{"formula": "rhombohedral CaSnF₆(01-12) with a cubic TiN(100) overlayer", "xc": "r²SCAN+rVV10", "shortest nearest-neighbour distance across the interface [Å]": 1.95, "interface dipole potential [eV]": -0.702}
{"formula": "tetragonal InGaAs₂(112) [zincblende (110)] with an orthorhombic Hf₃AlN(001) overlayer", "xc": "r²SCAN+rVV10", "shortest nearest-neighbour distance across the interface [Å]": 2.56, "interface dipole potential [eV]": -0.87}
{"formula": "rhombohedral GeTe(11-20) with a fcc Pb(110) overlayer", "xc": "r²SCAN+rVV10", "shortest nearest-neighbour distance across the interface [Å]": 2.93, "interface dipole potential [eV]": -0.663}
{"formula": "orthorhombic ScAlO₃(100) with a cubic Mo₃Ge(110) overlayer", "xc": "r²SCAN+rVV10", "shortest nearest-neighbour distance across the interface [Å]": 2.00, "interface dipole potential [eV]": 0.281}
{"formula": "orthorhombic Ag₃AsS₄(010) with a hexagonal V₂AlC(0001) overlayer", "xc": "r²SCAN+rVV10", "shortest nearest-neighbour distance across the interface [Å]": 2.26, "interface dipole potential [eV]": -0.44}
{"formula": "P63/mmc V2AlC(0001) on P21/c LaTaO4(100), fit 2", "xc": "r²SCAN+rVV10", "shortest nearest-neighbour distance across the interface [Å]": 1.88, "interface dipole potential [eV]": 2.66}
{"formula": "Fm-3m CaSe(100) on Fd-3m MgAl2O4(100)", "xc": "r²SCAN+rVV10", "shortest nearest-neighbour distance across the interface [Å]": 2.18}
{"formula": "orthorhombic MoO₃(100) with a β-Mo₂N(001) overlayer", "xc": "r²SCAN+rVV10", "shortest nearest-neighbour distance across the interface [Å]": 1.93, "interface dipole potential [eV]": -2.92}